{"formula": "(011) orthorhombic barium yttrium silver selenide BaYAgSe₃ surface", "sg": "Cmcm", "case": "terminated by Ag over Se, from the bulk band edges", "xc": "HSE06 hybrid DFT", "surface IP [eV]": 5.66}
{"formula": "orthorhombic beryllium silicon nitride", "sg": "Pmc2₁", "xc": "r2SCAN meta-GGA", "calculated E_g^dir [eV]": 6.21}
{"formula": "orthorhombic Ca₄N₂S", "sg": "Cmcm", "xc": "r2SCAN with spin–orbit coupling", "thermoelectric power of the undoped crystal at 900 K [μV/K]": -387}
{"formula": "Bi4NbO8Br", "sg": "Pbcn", "xc": "r2SCAN meta-GGA", "m_h* (∥ a) [m₀]": 4.1, "m_h* (∥ b) [m₀]": 4.3, "m_h* along c [m₀]": 6.4}
{"formula": "tetragonal intermetallic Sr₂MgAg₄In₃", "sg": "P4̄m2", "xc": "r2SCAN meta-GGA", "avg. Bader vol. (Sr) [Å3]": 21.4, "avg. Bader vol. (Mg) [Å3]": 9.4, "avg. Bader vol. (Ag) [Å3]": 29.4, "avg. Bader vol. (In) [Å3]": 27.9}
{"formula": "CsMn2FeO6", "sg": "C2/m", "case": "temperature: 300", "xc": "r2SCAN+U", "r2SCAN+U BTE 4ph share of heat-carrying phonon scattering at T = 300 K [%]": 8.3, "MFP above which phonons contribute half of κ_L at 300 K from the Boltzmann transport equation with r²SCAN+U [nm]": 24.1}
{"formula": "tetragonal intermetallic YPd₂Sn₂", "sg": "I4/mmm", "xc": "r2SCAN meta-GGA", "reflection dip wavelength λ_dip [nm]": 460, "dip reflectivity R_dip [%]": 37}
{"formula": "tetragonal tin silicide SnSi₃", "sg": "P4̄m2", "case": "under 0.5 GPa", "xc": "PET-MAD-S 1.6 (machine-learned potential)", "lowest zone-centre optic mode frequency (negative when imaginary) [cm⁻¹]": 110.3}
{"formula": "monoclinic cesium hafnium molybdenum oxide Cs₂HfMo₃O₁₂", "sg": "C2/c", "xc": "r2SCAN meta-GGA", "EFG V_zz (Cs) [×10²¹ V/m²]": 3.84, "quadrupole asymmetry parameter for cesium": 0.64, "magnitude of the Cs quadrupole coupling constant [MHz]": 0.319, "highest pure quadrupole resonance frequency of cesium [MHz]": 0.065, "EFG V_zz (Hf) [×10²¹ V/m²]": 7.92, "quadrupole asymmetry parameter for hafnium": 0.93}
{"formula": "tetragonal calcium cobalt nitride CaCoN", "sg": "P4₂/mmc", "case": "300 K", "xc": "r2SCAN meta-GGA", "κ_L along a [W m-1 K-1]": 29, "b-axis lattice thermal conductivity [W m-1 K-1]": 29, "LTC along the c-axis [W m-1 K-1]": 7.5}
{"formula": "monoclinic Cu₂HfTeS₂", "sg": "C2/m", "xc": "r2SCAN meta-GGA", "heat of formation [eV atom⁻¹]": -0.86}
{"formula": "monoclinic potassium yttrium polyphosphate", "sg": "C2/c", "xc": "r2SCAN meta-GGA", "C44 [GPa]": 32.5, "C55 [GPa]": 31.7, "C66 [GPa]": 27.2, "C15 [GPa]": -2.0, "C25 [GPa]": 4.4, "C35 [GPa]": -2.1}
{"formula": "Ti2Ni9Pt", "sg": "P4/mmm", "xc": "r2SCAN meta-GGA", "reflection dip wavelength λ_dip [nm]": 620, "dip reflectivity R_dip [%]": 61}
{"formula": "Ca2AgZn3", "sg": "Cm", "xc": "r2SCAN meta-GGA", "Re ε_r at 633 nm wavelength": -12, "imaginary dielectric function ε_2(633 nm)": 17}
{"formula": "rhombohedral intermetallic CoNi₂Cu", "sg": "R3̄m", "xc": "PET-OMat-S (machine-learned potential)", "lowest zone-centre optic mode frequency (negative when imaginary) [cm⁻¹]": 97.06}
{"formula": "orthorhombic Zn₂AlO₂N", "sg": "Pca2₁", "xc": "r2SCAN meta-GGA", "density [g/cm³]": 5.01, "energy relative to competing phases [meV/atom]": 37, "cohesive energy (E_coh) [eV atom⁻¹]": 4.50}